Simulation summary

DFT-r2SCAN predicts that MoFe14Si in Cmmm has a DOS at the Fermi level of 0.60 per eV per atom.